* CaCuGa2Ge (I4mm): r2SCAN-L unit-cell volume (Z = 2) 184.6 Å³
* Sc5AsS4 (Immm): r2SCAN+rVV10 unit cell volume 361.6 Å³, number of formula units Z 2